DFT results

tetragonal VNi2Al5 [I4/mmm] | r²SCAN | convex hull distance ΔE_hull 51 meV/atom | cohesive energy per atom 4.46 eV atom⁻¹ | total density of states (TDOS) at EF 0.36 per eV per atom | Sommerfeld parameter γ from the bare DOS at EF 6.72 mJ/(mol K²) | theoretical density 4.76 g cm⁻³
monoclinic AuZnGa2 [P2_1/m] | r²SCAN | convex hull distance ΔE_hull 68 meV/atom | cohesive energy per atom 2.75 eV atom⁻¹ | total density of states (TDOS) at EF 0.25 per eV per atom | Sommerfeld parameter γ from the bare DOS at EF 2.36 mJ/(mol K²) | theoretical density 9.60 g cm⁻³ | energy of formation including the spin-orbit interaction -0.124 eV atom⁻¹
Fe5SiB2 [I4/mcm] | r²SCAN | CV at 50 K 15.2 J/(mol K) | CV at 100 K 64.8 J/(mol K) | CV at 200 K 131.2 J/(mol K) | CV at 298 K 160.8 J/(mol K) | CV at 600 K 188.0 J/(mol K) | CV at 1000 K 195.2 J/(mol K)
hexagonal KZnAs [P6_3/mmc] | r2SCAN+rVV10 | phonon contribution to the entropy (T = 50 K) 15.0 J/(mol K) | phonon contribution to the entropy (T = 100 K) 44.1 J/(mol K) | phonon contribution to the entropy (T = 200 K) 87.0 J/(mol K) | phonon contribution to the entropy (T = 298 K) 115.2 J/(mol K) | phonon contribution to the entropy (T = 600 K) 166.2 J/(mol K) | phonon contribution to the entropy (T = 1000 K) 204.3 J/(mol K)
cubic Ga3BN4 [P-43m] | r²SCAN | average linear thermal expansion coefficient at 300 K 3.775 ×10⁻⁶ K⁻¹ | Grüneisen coefficient at a temperature of 300 K 0.969 | constant-pressure heat capacity at 300 K 127.36 J/(mol K) | entropy (298.15 K) 102.80 J/(mol K)
monoclinic Na2CrZr2S6 [C2/m] | r²SCAN | convex hull distance ΔE_hull 22 meV/atom | cohesive energy per atom 4.74 eV atom⁻¹ | total density of states (TDOS) at EF 0.30 per eV per atom | Sommerfeld parameter γ from the bare DOS at EF 7.8 mJ/(mol K²) | theoretical density 3.41 g cm⁻³
Sr2GaSnS5 [Cmc21] | r²SCAN | convex hull distance ΔE_hull 66 meV/atom | cohesive energy per atom 4.16 eV atom⁻¹ | total density of states (TDOS) at EF 0.39 per eV per atom | Sommerfeld parameter γ from the bare DOS at EF 8.37 mJ/(mol K²) | theoretical density 4.06 g cm⁻³ | energy of formation including the spin-orbit interaction -1.438 eV atom⁻¹
cubic Rb2SiF6 [Fm-3m] | r²SCAN | CV at 50 K 63.0 J/(mol K) | CV at 100 K 100.8 J/(mol K) | CV at 200 K 150.3 J/(mol K) | CV at 298 K 179.1 J/(mol K) | CV at 600 K 209.7 J/(mol K) | CV at 1000 K 218.7 J/(mol K)
La3Ir4P4 [Immm] | r²SCAN | convex hull distance ΔE_hull 31 meV/atom | cohesive energy per atom 6.13 eV atom⁻¹ | total density of states (TDOS) at EF 0.34 per eV per atom | Sommerfeld parameter γ from the bare DOS at EF 8.8 mJ/(mol K²) | theoretical density 10.56 g cm⁻³ | energy of formation including the spin-orbit interaction -1.226 eV atom⁻¹
monoclinic Na2CuZrO4 [C2/m] | a learned potential, harmonic, on a structure that the potential relaxed and DFT didn't | upper-to-lower edge frequency ratio of the lowest phonon band gap (machine-learning potential, 1 if no gap) 1 | ZPE (MLIP) 58.3 meV/atom | harmonic lattice entropy at 298 K from ML force field phonons 163.2 J/(mol K)
SrPd4Ge [C2/m] | r²SCAN | convex hull distance ΔE_hull 84 meV/atom | cohesive energy per atom 4.21 eV atom⁻¹ | total density of states (TDOS) at EF 0.51 per eV per atom | Sommerfeld parameter γ from the bare DOS at EF 7.26 mJ/(mol K²) | theoretical density 8.53 g cm⁻³
Sr24MnHf3O32 [Pm-3m] | a learned potential, harmonic, on a structure that the potential relaxed and DFT didn't | upper-to-lower edge frequency ratio of the lowest phonon band gap (machine-learning potential, 1 if no gap) 1.03 | ZPE (MLIP) 49.2 meV/atom | harmonic lattice entropy at 298 K from ML force field phonons 1464 J/(mol K)